r²SCAN gives Bi3OsO7 (P21) an energy above the convex hull of 16 meV/atom, an atomization energy per atom of 4.42 eV atom⁻¹, a D_calc of 9.70 g/cm3 and a DFT+SOC formation energy of -1.119 eV atom⁻¹.

r2SCAN+SOC predicts that HgGa4Sb4Te (R3m) (remark: The undoped crystal's own electrons and holes change the coefficient by 10 μV/K or more up to 10¹⁸ per cm³ at 300 K, up to 10¹⁹ at 600 K and up to 10¹⁹ at 900 K, and the second set's often at heavier doping and lower temperature too. Those values, of which some even have their sign reversed, hang on the gap, and on giving electrons and holes the same relaxation time. r2SCAN can close a real gap. HSE06 gives these bands a gap of 0.34 eV) has a Seebeck coefficient along a at zero doping and T = 600 K of -103 μV/K, a Seebeck coefficient along a at zero doping and T = 900 K of -151 μV/K and an intrinsic Seebeck coefficient along the c axis at 900 K of -207 μV/K.

HSE predicts that MnGa2MoO6 (C2/c) has an electronic contribution to the dielectric constant of 4.22, a refraction index of 2.05, a linear birefringence of 0.169, a reflectivity below the band gap of 0.119 and an electronic polarizability volume of 14.5 Å³ per formula unit.

r2SCAN+SOC predicts that holes in B1 holmium phosphide (remark: The undoped crystal's own electrons and holes change the coefficient by 10 μV/K or more up to 10²⁰ per cm³ at 300 K, up to 10²¹ at 600 K and up to 10²¹ at 900 K, and the second set's often at heavier doping and lower temperature too. Those values, of which some even have their sign reversed, hang on the overlap, and on giving electrons and holes the same relaxation time. r2SCAN can close a real gap. In the DFT code and without spin-orbit coupling, HSE06 gives these bands no gap) has a thermoelectric power at 300 K and a carrier density of 1e+18 cm⁻³ of -4 μV/K, a thermoelectric power at 300 K and a carrier density of 1e+19 cm⁻³ of -4 μV/K, a thermoelectric power at 300 K and a carrier density of 1e+20 cm⁻³ of -3 μV/K and a thermoelectric power at 300 K and a carrier density of 1e+21 cm⁻³ of 10 μV/K.

HSE gives In6TeO12 (R-3) a calculated band gap of 2.9 eV.

LDA (VWN) gives V2Re7 (P-3m1) (-0.8% biaxial strain in the (0001) plane) an electronic density of states near the Fermi level (within about 0.2 eV) of 0.827 states/eV per atom.

r²SCAN gives KNaCuP2O7 (P2_1/c) a K_0 of 43 GPa.

r²SCAN gives V5B4 (I4/mmm) a shear elastic modulus of 227 GPa and a Young's modulus E of 526 GPa.

r2SCAN+rVV10 gives the (01-18) facet of ordered HgTe0.5Se0.5 (R3m) a surface energy σ of 0.3 J/m².

r²SCAN gives SrBe3O4 (P-62c) (at 300 kelvin) a lattice contribution to the thermal conductivity of 9.3 W m-1 K-1, a κ_L (isotopically pure) of 9.3 W m-1 K-1, a lattice thermal conductivity of a polycrystal with 100 nm grains of 7.6 W m-1 K-1, a phonon thermal diffusivity D_ph of 3.8 mm²/s, a constant-volume heat capacity of 2.48 MJ/(m³ K) and a heat-capacity-weighted mean anharmonic linewidth relative to frequency (%) of 1.8.

r²SCAN predicts that Y4HfZrN6 (C2/m) has an electronic density of states near the Fermi level (within about 0.4 eV) of 0.186 states/eV per atom, a Γ-point frequency of the computational cell's topmost phonon branch of 575.3 cm-1 and a ΔH_mix relative to Y2HfN3 (Immm) and Y2ZrN3 (Immm) of -0.773 meV/atom.

r²SCAN gives TiVMo4 (P4/mmm) an average Bader volume of Ti of 10.3 Å³, an average Bader volume of V of 11.0 Å³ and an average Bader volume of Mo of 17.5 Å³.

r2SCAN+rVV10 predicts that the HfN(100) (Fm-3m)/NbC(100) (Fm-3m) interface has a work of separation per unit area of 3.85 J/m², a shortest interatomic distance across the interface of 2.20 angstrom and a contact potential difference of -1.54 eV.

r²SCAN gives Mg2ZrZn4 (Immm) a magnitude of C_Q(Zr) of 42.5 MHz and a highest nuclear quadrupole resonance frequency of zirconium of 12.6 MHz.

r²SCAN predicts that CaY3Mg2 (P4/mmm) has an average QTAIM charge of Ca of 1.07 e, an average QTAIM charge of Y of 0.40 e and an average QTAIM charge of Mg of -1.14 e.

r²SCAN predicts that Ti2ZnO (Cmcm) has an average QTAIM charge of Ti of 1.16 e, an average QTAIM charge of Zn of -0.83 e and an average QTAIM charge of O of -1.49 e.

r²SCAN predicts that YAg2Si2 (I4/mmm) has an abs. cross section per particle volume (small sphere in water, 400–700 nm) of 16 μm²/μm³ and an abs. cross section per particle volume (small sphere in water, 700–1350 nm) of 7.1 μm²/μm³.

r²SCAN gives nickel hopping between interstitial positions in α-quartz germanium oxide (q = +1, unpaired electrons: 1) (remark: this method missed its lab check) a migration energy barrier in the [0 0 1] direction of 0.35 eV.

GGA-PBEsol predicts that Co2NiMgC (P4/mmm) has an electronic density of states near the Fermi level (within about 0.4 eV) of 0.814 states/eV per atom, a Γ-point frequency of the computational cell's topmost phonon branch of 775.4 cm-1 and a ΔH_mix relative to Co3MgC (Pm-3m) and Ni3MgC (Pm-3m) of -10.02 meV/atom.

r²SCAN predicts that ScTc2O8Cl (P-3m1) has a magnitude of C_Q(Tc) of 1.98 MHz, a highest nuclear quadrupole resonance frequency of technetium of 0.330 MHz, a principal EFG component V_zz at the Cl site of 11.5 ×10²¹ V/m², an electric field gradient asymmetry η at the chlorine nucleus of 0.00, a magnitude of C_Q(Cl) of 22.7 MHz and a highest nuclear quadrupole resonance frequency of chlorine of 11.3 MHz.

r2SCAN+rVV10 predicts that CsSiHTeSe (Cm) has a volume of 30 A^3/atom.

r²SCAN gives AgPb2Nb3O10 (I4_1/amd) a calculated band gap of 1.8 eV.

r²SCAN gives CaMg2Ag4Zn (R-3m) a wavelength at the reflectance minimum of 510 nm and a minimum reflectance of the dip of 59 %.

r²SCAN gives Ba3Ni2Ga9 (Immm) a Ba 5d projected DOS at the Fermi level (states/eV per Ba atom) of 0.45, a Ni 3d projected DOS at the Fermi level (states/eV per Ni atom) of 0.52, a Ga 4s projected DOS at the Fermi level (states/eV per Ga atom) of 0.027 and a Ga 4p projected DOS at the Fermi level (states/eV per Ga atom) of 0.29.

r²SCAN gives BaCa2O3 (Pnma) a volume of 21 A^3/atom.

r²SCAN gives Zr3V3C (Fd-3m) an electronic density of states near the Fermi level (within about 0.4 eV) of 1.271 states/eV per atom.

r2SCAN, from the Fermi surface gives ScPo (P63/mmc) a mean plasma frequency of 2.79 eV.

r²SCAN gives CaSiCl6 (R-3) a volume of 24 A^3/atom.

r2SCAN+rVV10 with HSE06 band edges predicts that a tellurium vacancy in ordered Cd0.5Zn0.5Te (R3m) (3a position with (x, y, z) = (0, 0, 0.62)) has a (2+/0) level relative to the valence band maximum of 0.32 eV, a (2+/0) level's depth below the conduction band minimum of 1.37 eV, a (0/2−) level relative to the valence band maximum of 1.53 eV and a (0/2−) level's depth below the conduction band minimum of 0.16 eV.

r2SCAN with HSE06 band edges gives F on O's site in Sr2BiV3O11 (P-1) (site 2i at 0.08 0.26 0.97) a N_unpaired (q = +1) of 0.00 and a N_unpaired (q = 0) of 1.

PET-OMat-S (machine-learned potential) gives TaNbV3Al (R3m) a Γ-point frequency of the computational cell's topmost phonon branch of 448.4 cm-1 and a ΔH_mix relative to Nb2V3Al (R-3m) and Ta2V3Al (R-3m) of -1.066 meV/atom.

r²SCAN gives CaCm(PO4)2 (P-1) an intraband plasma frequency of 0.73 eV, an rms Fermi velocity ⟨v_F²⟩^(1/2) of 0.77 ×10⁵ m/s, a product of electrical resistivity ρ and carrier mean free path λ of 76.4 ×10⁻¹⁶ Ω m², a minimum plasma frequency of 0.59 eV, a maximum plasma frequency of 0.90 eV and a product of resistivity and electron mean free path along the most favourable axis of 54.9 ×10⁻¹⁶ Ω m².